Calculated properties

- NbPdCu in P6̄m2: r2SCAN meta-GGA absolute value of the nuclear quadrupole coupling constant of palladium 2.26 MHz, frequency of the uppermost Pd NQR line 0.679 MHz, Cu-site V_zz 2.99 ×10²¹ V/m², η_Q(Cu) 0.00, absolute value of the nuclear quadrupole coupling constant of copper 15.9 MHz, frequency of the uppermost Cu NQR line 7.96 MHz